Compound, Space group, Functional, Remark, Net moment [μB per formula unit]
anatase-type O₂Sn, -, r2SCAN, -, 0.00
BFeO₄Pb, #62, r2SCAN+U, -, 0.00
NiO, #139, LDA+U, another spin order may be lower, 2.0
AuNa₃Sr, #59, r2SCAN+rVV10, -, 0.00
LiSrNp2O8, C2/m, r2SCAN, -, 1.00
AuCu3-type Sn₃U, -, r2SCAN, not the ground state; doubtful, 2.12
CdAs2, Pna21, HSE06+D3, -, 0.00
Al₂CrMn₂Mo₂W, #115, r2SCAN, doubtful; another spin order may be lower, 8.09
Ca₂Fe₂O₅, #31, r2SCAN+U, -, 0.00
Ca₂F₆Ni, #136, r2SCAN+U, -, 2.00
Li2PbTiO4, I-42m, r2SCAN, -, 0.00
RbYScBr6, P-31c, r2SCAN+rVV10, -, 1.00
B₂F₂O₃Pb, #143, r2SCAN, -, 0.00
CrO₅Re, #15, r2SCAN+rVV10, -, 3.00
RuO2, P21/c, r2SCAN, -, 0.00
Er2Ni2Al, Immm, HISS, other calculations of this phase find no net moment, 6.07
L12 Ni₃Pt, -, r2SCAN, -, 2.85
MnFe2IrPt2, P4/mmm, PBE, -, 0.00
UB2, P6/mmm, AM05, -, 0.00
Ca₂Cl₆KNa, #146, r2SCAN, -, 0.00
CoPS₃, #12, r2SCAN, in its own antiferromagnetic order, 0.00
O₆Po₂Te, #164, r2SCAN, -, 0.00
CaFeLaO₄, #129, r2SCAN+U, -, 0.00
Cr₂MoRh₉, #164, r2SCAN-L, another spin order may be lower, 3.53